When a small electron polaron in BaMg3(CO3)4 (R32) is calculated with DFT (r2SCAN), the self-trapping energy is 1.82 eV, the energy level below the conduction band minimum is 4.39 eV, the strain energy of the distorted lattice is 2.57 eV and the hopping energy barrier E_hop is 0.91 eV.
When C8H8Br2CoN2S2 (C2/c) is calculated with hybrid DFT (HSE06), the electronic dielectric constant is 3.63, the refractive index n is 1.90, the linear birefringence is 0.478, the R (below Eg) is 0.097 and the electronic polarizability volume is 33.0 Å³ per formula unit.
When Fe3Co3Si2 (Pmmm) is calculated with DFT (r2SCAN), the second-order elastic constant C11 is 411 GPa, the second-order elastic constant C12 is 100 GPa, the second-order elastic constant C13 is 180 GPa, the second-order elastic constant C22 is 421 GPa, the second-order elastic constant C23 is 170 GPa and the second-order elastic constant C33 is 302 GPa.
We ran r²SCAN with HSE06 band edges on H at an interstitial site in CdAl4As4Se (R3m) (under the most favorable growth conditions for the defect) and found that its midgap formation energy is 1.82 eV.
We ran r²SCAN+rVV10 on a film of tetragonal BaTiO3 (100) on cubic C (100) and found that its shortest interfacial contact distance is 1.42 Å.
We ran r²SCAN+U on Sr6Co3FeO12 (C2) and found that its average volume per atom is 13.0 Å³ per atom.
When TlSc3(BO3)4 (R32) (evaluated at temperature T = 300 K) is calculated with DFT (r2SCAN), the cubic-to-harmonic force ratio in percent at classical thermal displacements is 13, the 4ph percentage of the scattering rate of heat-carrying modes is 10 and the percentage contribution of tunneling to thermal conductivity is 20.
We ran DFT (r2SCAN) on Sr2PtSbO6 (C2/m) and found that its highest phonon frequency ω_max is 766 cm-1, its average phonon wavenumber is 324 cm-1, its Debye characteristic temperature from the first moment of the phonon spectrum is 621 K, its widest phononic band gap is 58 cm-1, its zero-point vibrational energy (ZPVE) is 60.2 meV per atom and its specific heat cv at 298 K is 0.337 J/(g K).
We ran DFT (r2SCAN) on Ac2PtZn3 (Pmm2) and found that its absorption cross section per particle volume (C_abs/V) for a small sphere immersed in water, 400 to 700 nm is 29 μm²/μm³ and its absorption cross section per particle volume (C_abs/V) for a small sphere immersed in water, 700 to 1350 nm is 3.7 μm²/μm³.
We ran DFT (r2SCAN) on BiCo2O6 (P-31m) and found that its bulk modulus is 127 GPa.
When Ba5In2Ga2Sn4Br2 (R-3m) is calculated with r²SCAN+rVV10, the E_f is -1.03 eV atom⁻¹.
When the a-Ti0.9Zr0.1O2/1L MoS2 interface is calculated with r²SCAN with hybrid band edges (remark: a learned potential made the glass; this method failed its lab check), the hole barrier height is 2.227 eV.
When GdNi2O4 (Fd-3m) is calculated with hybrid DFT (HSE06), the maximum absolute local magnetic moment on Gd (atomic-sphere integration) is 6.82 μB and the maximum absolute local magnetic moment on Ni (atomic-sphere integration) is 1.50 μB.
We ran DFT (r2SCAN) on Co3Ru (P-6m2) and found that its D(EF) is 0.63 per eV per atom.
When lisiguangite (BiCuPtS3) is calculated with hybrid DFT (HSE06), the calculated band-gap energy is 1.27 eV.
We ran HSE06+D3(BJ) on Al4SeS5 (Cm) and found that its E_f is -1.26 eV atom⁻¹.